Calculated properties

[optB88-vdW+U] hexagonal Gd2O3 [P-3m1] (remark: other calculations of this phase find no net moment): magnetic moment = 14.0 μB/formula unit
[DFT (r2SCAN)] orthorhombic S2SbY4 [Cmcm, no. 63]: magnetic moment = 0.00 μB/formula unit
[DFT (r2SCAN)] monoclinic MoPd3V [C2/m, no. 12]: magnetic moment = 0.00 μB/formula unit
[r2SCAN+rVV10] tetragonal Cu2GeMg2Sn [P-4m2, no. 115]: magnetic moment = 0.00 μB/formula unit
[HSEsol] tetragonal Be4HgTe5 [I-4, no. 82]: magnetic moment = 0.00 μB/formula unit
[revTPSS] Ta7W [Pm-3]: magnetic moment = 0.00 μB/formula unit
[DFT-PBEsol] Ti2Ag3 [C2/m] (remark: another spin order may be lower): magnetic moment = 2.04 μB/formula unit
[DFT (r2SCAN)] tetragonal Ba7O11Rh2 [I4/mmm, no. 139] (remark: the magnetic order is undecided): magnetic moment = 0.00 μB/formula unit
[r2SCAN+U] CdI2-type MnO2: magnetic moment = 3.0 μB/formula unit
[DFT (r2SCAN)] orthorhombic BFeNi [Fmmm, no. 69]: magnetic moment = 2.44 μB/formula unit
[DFT (r2SCAN)] KLiO2 [P63/mmc]: magnetic moment = 0.00 μB/formula unit
[r2SCAN+rVV10] monoclinic Br2InO2Tl [P2/c, no. 13]: magnetic moment = 0.00 μB/formula unit
[r2SCAN+rVV10] Sm16Zn7GaSb32 [I-42m] (remark: 4f moments left out): magnetic moment = 0.00 μB/formula unit
[WC] tetragonal FeInRh2 [P4/mmm, no. 123] (remark: other calculations of this phase find no net moment): magnetic moment = 4.19 μB/formula unit
[DFT (r2SCAN)] monoclinic Mg7N18Ti10 [C2, no. 5]: magnetic moment = 0.00 μB/formula unit
[DFT (r2SCAN)] orthorhombic NiPt2V [Pmmn, no. 59]: magnetic moment = 0.00 μB/formula unit
[r2SCAN+rVV10] monoclinic Co16FeMo [C2/m, no. 12] (remark: another spin order may be lower): magnetic moment = 30.43 μB/formula unit
[r2SCAN+rVV10] monoclinic AgInS3Zn [Cm, no. 8]: magnetic moment = 0.00 μB/formula unit
[optB86b-vdW] Lu2Se3 [C2/m]: magnetic moment = 0.00 μB/formula unit
[vdW-DF-cx] cubic perovskite KMnF3 [Pm-3m] (remark: in its own antiferromagnetic order): magnetic moment = 0.00 μB/formula unit
[PBE+D3(BJ)] hexagonal ReS8TaW2 [P-6m2, no. 187] (remark: another spin order may be lower): magnetic moment = 0.58 μB/formula unit
[DFT-PBEsol] tetragonal FeIn2Rh4Zn [P4/mmm, no. 123]: magnetic moment = 4.38 μB/formula unit
[r2SCAN+U] CaFe3O6 [C2/m]: magnetic moment = 4.0 μB/formula unit
[DFT (r2SCAN)] CsLaAu2Bi2 [P63/mmc]: magnetic moment = 0.00 μB/formula unit